DFT results

1. alpha-SnO (P4/nmm): r2SCAN+rVV10 shear elastic modulus 30 GPa, E-modulus 74 GPa